First-principles data

| crystal | space group | functional | result |
|---|---|---|---|
| TiNb<sub>2</sub>Ga<sub>2</sub> | P4/mbm, #127 | r²SCAN | interband ε<sub>2</sub> at 0.5 eV 40; interband ε<sub>2</sub> at 0.75 eV 30; interband ε<sub>2</sub> at 1 eV 25; interband ε<sub>2</sub> at 1.25 eV 23; interband ε<sub>2</sub> at 1.5 eV 21; interband ε<sub>2</sub> at 2 eV 17 |
| La<sub>2</sub>MgPd<sub>3</sub>Sn<sub>4</sub> | P-4m2, #115 | r²SCAN | interband ε<sub>2</sub> at 3 eV 11; interband ε<sub>2</sub> at 5 eV 8.1 |